- BNi2Zn in C2/m, #12: r²SCAN bulk modulus B 193 GPa